We ran r²SCAN+rVV10 on Fm-3m TiN(100) on I41/amd Sn(101) and found that its W$_{sep}$ is 0.98 J/m^2, its shortest interatomic distance across the interface is 2.54 Å and its work function of TiN minus that of Sn is -1.36 eV.